Simulation summary

## triclinic Co4(HPO2Cl)(H2PO2)3Cl4·4H2O [P1]
r2SCAN+U+rVV10 results
exfoliation energy normalised by in-plane area: 9.4 meV/Å²

## rhombohedral CrSiS3 [R-3]
r2SCAN+rVV10 results
exfoliation energy normalised by in-plane area: 20.0 meV/Å²

## trigonal ZrInS2 [P3m1]
r2SCAN+rVV10 results
exfoliation energy normalised by in-plane area: 35.4 meV/Å²
exfoliation energy E_exf: 98 meV atom⁻¹
E_exf (lower-energy stacking): 37.7 meV/Å²
Fermi-level DOS of the isolated layer: 0.43 per eV per atom
vacuum level difference between the two sides of the monolayer: 1.69 eV

## InRhF6 [C2/m]
r2SCAN+rVV10 results
exfoliation energy normalised by in-plane area: 21.0 meV/Å²
exfoliation energy E_exf: 67 meV atom⁻¹
IE (monolayer): 7.60 eV
χ (monolayer): 5.43 eV

## trigonal GeSiAsP [P3m1]
r2SCAN+rVV10 results
exfoliation energy normalised by in-plane area: 16.2 meV/Å²
exfoliation energy E_exf: 47 meV atom⁻¹
E_exf (lower-energy stacking): 17.6 meV/Å²
vacuum level difference between the two sides of the monolayer: 0.10 eV

## VO(PO4) [P4/n]
r2SCAN+rVV10 results
exfoliation energy normalised by in-plane area: 22.7 meV/Å²
exfoliation energy E_exf: 61 meV atom⁻¹
IE (monolayer): 8.05 eV
χ (monolayer): 6.07 eV

## trigonal Ti2PtTe6 [P-31m]
r2SCAN+rVV10 results
exfoliation energy normalised by in-plane area: 18.9 meV/Å²
exfoliation energy E_exf: 79 meV atom⁻¹
E_exf (lower-energy stacking): 19.8 meV/Å²
Fermi-level DOS of the isolated layer: 0.46 per eV per atom
monolayer work function: 4.64 eV

## 2H-NbS2
r2SCAN+rVV10 results
exfoliation energy normalised by in-plane area: 22.9 meV/Å²
exfoliation energy without dispersion correction: 4.7 meV/Å²

## monoclinic W2O3I4 [C2/m]
r2SCAN+D4 results
exfoliation energy normalised by in-plane area: 12.6 meV/Å²
isolated-layer ionization energy IE (work function if metallic): 4.83 eV
total magnetic moment per area of an isolated single layer: 1.0 μB per nm²
calculated band gap increase from bulk to freestanding monolayer: 0.00 eV
vacuum level difference across the freestanding monolayer: 0.00 eV

## C2H4K2N2O5 [P21/c]
r2SCAN+rVV10 results
exfoliation energy normalised by in-plane area: 28.5 meV/Å²
exfoliation energy E_exf: 45 meV atom⁻¹
IE (monolayer): 4.84 eV
χ (monolayer): 1.28 eV

## PdSbSe4 [C2/m]
r2SCAN+rVV10 results
exfoliation energy normalised by in-plane area: 21.4 meV/Å²
exfoliation energy E_exf: 86 meV atom⁻¹
E_exf (lower-energy stacking): 23.6 meV/Å²
Fermi-level DOS of the isolated layer: 0.45 per eV per atom
monolayer work function: 5.09 eV

## 1T-TiTe2 [P-3m1]
r2SCAN+D4 results
exfoliation energy normalised by in-plane area: 17.9 meV/Å²
exfoliation energy without dispersion correction: 6.12 meV/Å²